Computed values

According to PBE+D3(BJ), a sheet of FeCoO4 in P2/m (2 layers) has an energy of cleavage of 0.29 J/m².

At the GGA-PBE level, TiZn2 in P6_3/mmc, hexagonal shows a formation enthalpy of -0.20 eV atom⁻¹.